Within r2SCAN+rVV10, Cd₅Se₄S (No. 156) (for T = 300 K) is found to have a lattice thermal conductivity (a) of 4.6 W/(m K), a lattice thermal conductivity (b) of 4.6 W/(m K) and a lattice thermal conductivity (c) of 3.7 W/(m K).